{"compound": "LaNiSb", "space_group": "I41md", "method": "r²SCAN", "convex hull distance ΔE_hull [meV per atom]": 70, "atomization energy per atom [eV per atom]": 4.66, "Fermi-level density of states [per eV per atom]": 0.55, "γ_bare [mJ/(mol K²)]": 3.90, "density [g cm⁻³]": 7.40, "formation enthalpy with spin-orbit coupling [eV per atom]": -0.954}
{"compound": "NiZn15", "space_group": "P-6m2", "method": "r²SCAN", "convex hull distance ΔE_hull [meV per atom]": 18, "atomization energy per atom [eV per atom]": 1.72, "Fermi-level density of states [per eV per atom]": 0.16, "γ_bare [mJ/(mol K²)]": 6.1, "density [g cm⁻³]": 7.92}
{"compound": "La6PtS5", "space_group": "C2/m", "method": "r2SCAN+rVV10", "convex hull distance ΔE_hull [meV per atom]": 21, "atomization energy per atom [eV per atom]": 6.15, "Fermi-level density of states [per eV per atom]": 0.42, "γ_bare [mJ/(mol K²)]": 11.9, "density [g cm⁻³]": 6.39, "formation enthalpy with spin-orbit coupling [eV per atom]": -2.236}
{"compound": "NaCeNiS3", "space_group": "Cmcm", "method": "r²SCAN", "convex hull distance ΔE_hull [meV per atom]": 84, "atomization energy per atom [eV per atom]": 4.57, "Fermi-level density of states [per eV per atom]": 0.44, "γ_bare [mJ/(mol K²)]": 6.18, "density [g cm⁻³]": 4.02}